Calculated properties

We ran r2SCAN+U on Rb2CoWTe2O12 in C2/m, monoclinic and found that its unit cell volume (Z = 2) is 502.2 Å³.
We ran PBEsol on tungsten mononitride (WN) in P6_3/mmc, hexagonal and found that its volume of the unit cell (4 atoms) is 39.78 Å³.
We ran r2SCAN on tetragonal Mn2FeGa in I-4m2, tetragonal and found that its unit cell volume is 103.2 Å³ and its number of formula units Z is 2.
We ran r2SCAN+rVV10 on SbSe2 in C2/m, monoclinic and found that its unit cell volume (12 atoms) is 340.4 Å³ and its volume per atom is 28.37 Å³.
When PtTeO4 in I-4, tetragonal is calculated with r2SCAN, the conventional cell volume (12 atoms) is 179.1 Å³.
We ran r2SCAN on YZrZn4 in Pmmm and found that its volume of the conventional unit cell (Z = 1) is 109.9 Å³ and its volume per atom is 18.32 Å³.
We ran MACE-MPA-0 (machine-learned potential) on CoNi2Pd in P3m1, trigonal and found that its unit cell volume is 48.99 Å³ and its number of formula units Z is 1.
When orthorhombic perovskite potassium niobate is calculated with PW91, the volume of the conventional unit cell (Z = 2) is 133.6 Å³.
We ran r2SCAN+rVV10 on NdRh3B2 in P6/mmm, hexagonal and found that its volume of the unit cell (Z = 1) is 79.92 Å³.
When Sc5Sb4S in I4/mmm, tetragonal is calculated with PET-OMAD-S (machine-learned potential), the unit cell volume is 460.4 Å³ and the number of formula units Z is 2.
When PtAg2Cu4 in I4/mmm is calculated with r2SCAN+SOC, the unit-cell volume (14 atoms) is 211.4 Å³.
We ran HSE06 on Au4Ag3 in Immm, orthorhombic and found that its conventional cell volume is 245.9 Å³ and its number of atoms in the cell is 14.
When Mg2AuCu in Fm-3m, cubic is calculated with r2SCAN-L, the conventional cell volume (16 atoms) is 262.9 Å³.
When Zr3Ag2PdAl3 in P-62m, hexagonal is calculated with OFR2, the cell volume (Z = 1) is 162.0 Å³.
We ran r2SCAN on ZrNb2O7 in Cm, monoclinic and found that its cell volume (60 atoms) is 853.2 Å³.
When Ho4PtSi3 in Pmm2, orthorhombic is calculated with r2SCAN, the cell volume is 172.3 Å³ and the number of atoms in the cell is 8.
When LaNiGa2 in Cmcm, orthorhombic is calculated with r2SCAN, the volume of the conventional unit cell (16 atoms) is 308.6 Å³.
We ran MACE-MPA-0 (machine-learned potential) on NbCo2Pb in Fm-3m and found that its cell volume is 247.0 Å³ and its number of formula units Z is 4.
We ran PW91 on Fe3Sn in Pm-3m, cubic and found that its cell volume V is 55.37 Å³ and its number of atoms in the cell is 4.
When TaVC2 in Imm2, orthorhombic is calculated with PBEsol, the unit cell volume (8 atoms) is 82.32 Å³.
When La2C2N4ClF in Pm, monoclinic is calculated with PBEsol, the cell volume V (10 atoms) is 148.8 Å³.
When NaLaVO4 in P4/nmm, tetragonal is calculated with r2SCAN+U, the unit cell volume (Z = 2) is 189.0 Å³.
When dinickel boride (Ni2B) in I4/mcm, tetragonal is calculated with PET-OMAD-S (machine-learned potential), the cell volume V is 101.9 Å³ and the number of atoms in the cell is 12.
When InAlP2 in Pmn2_1, orthorhombic is calculated with SevenNet-l3i5+D3(BJ) (machine-learned potential), the cell volume V is 182.0 Å³ and the number of formula units Z is 2.
We ran MACE-MPA-0 (machine-learned potential) on Hg5Cu3 in P4/mmm, tetragonal and found that its conventional cell volume is 150.5 Å³ and its number of formula units Z is 1.
When ZrTaSi in P4/nmm, tetragonal is calculated with r2SCAN, the unit cell volume (Z = 2) is 108.9 Å³ and the volume per atom is 18.15 Å³.
When ZnTaNO2 in I4/mcm is calculated with PBEsol, the cell volume V (20 atoms) is 226.8 Å³.
When GaV4N2S in P-6m2, hexagonal is calculated with r2SCAN, the unit-cell volume is 95.12 Å³, the number of atoms in the cell is 8 and the volume per atom is 11.89 Å³.
We ran r2SCAN+rVV10 on Be3Se2S in Cmc2_1, orthorhombic and found that its unit cell volume (24 atoms) is 387.1 Å³ and its volume per atom is 16.13 Å³.
We ran MACE-MPA-0 (machine-learned potential) on Hf5CO4 in R-3m and found that its unit cell volume (hexagonal axes, 30 atoms) is 354.3 Å³.
When HfFe4Zr in F-43m is calculated with HSE06, the conventional cell volume is 371.4 Å³ and the number of atoms in the cell is 24.
We ran r2SCAN+rVV10 on Ba3V2S8 in R-3m, rhombohedral and found that its cell volume (hexagonal axes, 39 atoms) is 1007 Å³.